Computed values

| crystal | symmetry | method | magnitude of the largest Co magnetic moment within atomic spheres [μB] |
|---|---|---|---|
| CoH10As4O16 | P-1 | HSE06 hybrid DFT | 2.63 |